HSE run on SnLa2Se (I41/amd) finished: theoretical band gap = 0.00 eV